DFT results

orthorhombic CuNiAsO$_4$ (Cmcm) was studied in r2SCAN+U, where its conventional cell volume (Z = 4) equals 303.0 Å³.